Simulation summary

1. MgSc2N [P63/mmc]: r2SCAN formation energy per atom -1.08 eV per atom